Computed values

Calculations on P on N's site in Ge3N4 [P31c] (site 6c at 0.0 0.68 0.04, in equilibrium with the phases into which the crystal would decompose) with r2SCAN with HSE06 band edges (remark: further charges may be stable) yield an E_form (EF at midgap) of 2.91 eV.

Calculations on Ca4O2TeSe [Amm2] with PBEsol yield a ΔHf of -2.33 eV atom⁻¹.

With r2SCAN+U, we obtain for LiPbPuCl6 [P-31c] a μ0M of 0.23 T.

With r2SCAN+U, we obtain for Ba8CoTi3Si8O32 [P4] a formation energy relative to the convex hull of 20 meV per atom and a ρ of 4.44 g/cc.

With r2SCAN+SOC, we obtain for AgRhS2 [R-3m] (remark: The undoped crystal's own electrons and holes change the coefficient by 10 μV/K or more up to 10¹⁸ per cm³ at 600 K and up to 10¹⁹ at 900 K, and the second set's often at heavier doping and lower temperature too. Those values, of which some even have their sign reversed, hang on the gap, and on giving electrons and holes the same relaxation time. r2SCAN usually makes a gap too narrow. HSE06 gives these bands a gap of 1.64 eV) an intrinsic Seebeck coefficient at 600 K of -526 uV/K and an intrinsic Seebeck coefficient at 900 K of -372 uV/K.

With HSE06, we obtain for a Ca-on-Ni antisite defect in Ca4NiO6 [R-3c] (remark: further charges may be stable) an acceptor level (0/-1) above Ev of 0.70 eV, an acceptor level (0/-1) below Ec of 2.34 eV, a double acceptor level (-1/-2) above Ev of 1.20 eV and a double acceptor level (-1/-2) below Ec of 1.84 eV.

Calculations on Cd3Zn3S2Se4 [Pm] with PBEsol yield a CBM effective mass of 0.09 m_e.

Calculations on Ca2TiO4 [I4/mmm] with r²SCAN yield a modulus of rigidity (G) of 91.1 GPa, a Young modulus of 228 GPa, a Poisson ratio (ν) of 0.25, a ρ of 3.68 g/cc, a K of 155 GPa and an A^U of 0.09.